DFT results

Calculations on MAB phase Mn₂AlB₂ (Cmmm, #65) with r²SCAN yield a resistivity × MFP, worst axis of 16.1 ×10⁻¹⁶ Ω m².

Calculations on Mn₄AlSnC₂ (P6̄m2, #187) with r²SCAN yield a resistivity × MFP, worst axis of 89.8 ×10⁻¹⁶ Ω m².